DFT results

We ran DFT-r2SCAN on thoreaulite (SnTa$_2$O$_6$) and found that its unit cell volume (Z = 4) is 466.9 Å³ and its volume per atom is 12.97 Å³.